Computed values

With DFT (PBE), we obtain for trigonal Cs2TeO3 [P-3m1] a total spin moment of 0.00 μB/formula unit. With r2SCAN+rVV10, we obtain for orthorhombic CsCu2TaSe4 [Ama2] a total spin moment of 0.00 μB/formula unit. With DFT (r2SCAN), we obtain for tetragonal KLaO2 [I4_1/amd] a total spin moment of 0.00 μB/formula unit. Calculations on LiSr2Be2AlO6 [P-3m1] with DFT (r2SCAN) yield a total spin moment of 0.00 μB/formula unit. With DFT (r2SCAN), we obtain for Cd3Sb2O6 [Pbam] a total spin moment of 0.00 μB/formula unit. With DFT (r2SCAN), we obtain for PrN2 [I4/mmm] (remark: 4f moments left out) a total spin moment of 0.57 μB/formula unit. With DFT (r2SCAN), we obtain for orthorhombic Zr6Fe2In [Immm] a total spin moment of 0.00 μB/formula unit. With hybrid DFT (HSE06), we obtain for monoclinic Eu4WO7 [P2_1] a total spin moment of 28.00 μB/formula unit. With DFT (PBE), we obtain for CeB3C3 [Pm-3n] a total spin moment of 1.00 μB/formula unit. With DFT (r2SCAN), we obtain for W2Si [I4/mcm] a total spin moment of 0.00 μB/formula unit. Calculations on orthorhombic CoTa8Se8 [Pnma] with DFT (r2SCAN) yield a total spin moment of 0.00 μB/formula unit. With HISS, we obtain for trigonal TaNb2MoCo8 [P3m1] (remark: doubtful: the cell isn't fully relaxed; another spin order may be lower) a total spin moment of 19.76 μB/formula unit. Calculations on tetragonal LiIn2Al2As3Se2 [I-4m2] with r2SCAN+rVV10 yield a total spin moment of 0.00 μB/formula unit. Calculations on orthorhombic AgF2 with r2SCAN+rVV10 yield a total spin moment of 0.00 μB/formula unit. With r2SCANh, we obtain for tetragonal Be8Cd7ZnSn16P32 [P-4] a total spin moment of 0.00 μB/formula unit. Calculations on orthorhombic MgGa2GeN4 [Pmn2_1] with r2SCAN+rVV10 yield a total spin moment of 0.00 μB/formula unit. Calculations on monoclinic Li2Hf4Sb4ON [P2/m] with DFT (r2SCAN) yield a total spin moment of 0.00 μB/formula unit. Calculations on trigonal HgMn5Se2Te4 [P3m1] with DFT (PBEsol) (remark: another spin order may be lower) yield a total spin moment of 24.56 μB/formula unit. Calculations on TiSnO3 [R-3] with hybrid DFT (HSE06) yield a total spin moment of 0.00 μB/formula unit. Calculations on orthorhombic MgNb2O4 [Pbcm] with DFT (r2SCAN) yield a total spin moment of 0.00 μB/formula unit. With DFT (r2SCAN), we obtain for rhombohedral BaPd3 [R-3m] (remark: the magnetic order is undecided) a total spin moment of 0.25 μB/formula unit. With DFT (r2SCAN), we obtain for hexagonal TlZr3N2 [P6_3/mmc] a total spin moment of 0.00 μB/formula unit. Calculations on CsPd4Ga3 [P4/mmm] with r2SCAN+rVV10 yield a total spin moment of 0.00 μB/formula unit. With r2SCAN+rVV10, we obtain for monoclinic TaNbS2Cl6 [Cc] a total spin moment of 0.00 μB/formula unit. With hybrid DFT (HSE06), we obtain for monoclinic LiCrO2 [C2/m] a total spin moment of 0.00 μB/formula unit. With DFT (r2SCAN), we obtain for TiCoAl2 [Fm-3m] (remark: another spin order may be lower) a total spin moment of 1.63 μB/formula unit. Calculations on Y2C electride [R-3m] with revPBE yield a total spin moment of 0.41 μB/formula unit. Calculations on tetragonal PuOI [P4/nmm] with HSE12s (remark: other calculations of this phase find no net moment) yield a total spin moment of 5.00 μB/formula unit. Calculations on UPdSb2 [P4/nmm] with DFT (r2SCAN) yield a total spin moment of 0.00 μB/formula unit. Calculations on cubic Ba2ZrFeO6 [Fm-3m] with DFT (PBEsol) (remark: other calculations of this phase find no net moment) yield a total spin moment of 2.0 μB/formula unit. Calculations on monoclinic TaTi3Cu6Ga2 [Cm] with vdW-DF-C09 (remark: another spin order may be lower) yield a total spin moment of 1.91 μB/formula unit. Calculations on tetragonal ZnGa2SiN4 [I-42m] with DFT (r2SCAN) yield a total spin moment of 0.00 μB/formula unit.